Simulation summary

Calculations on the (11-20) surface of InGaNAs (space group R3m) (3.8 Å film) with DFT-PBE yield a surface electron affinity χ of 3.75 eV.
With DFT-r2SCAN, we obtain for the (010) facet of In2GaAsSb2 (space group Imm2) (20.2 Å film) a surface electron affinity χ of 4.60 eV.
With HSE06@PBE, we obtain for an ultrathin sheet of ZnSnCl6 (on the lattice of ZnGeCl6) an electron affinity χ of 4.26 eV.
With SCAN, we obtain for a sheet of BiSbTeSe2 (remark: doubtful) an electron affinity χ of 5.17 eV.
Calculations on an ultrathin sheet of NaSbSeTe with rev-vdW-DF2 yield an electron affinity χ of 4.42 eV.
Calculations on an ultrathin sheet of Ga2SeS with DFT-PBEsol (remark: doubtful) yield an electron affinity χ of 4.04 eV.
Calculations on the (010) surface of HfZrO4 (space group Pmmn) (7.2 Å film) with RPBE yield a surface electron affinity χ of 2.18 eV.
With DFT (LDA), we obtain for a sheet of NiPO3 (space group C2/m) (2 layers) (remark: not the ground state) a surface electron affinity χ of 6.95 eV.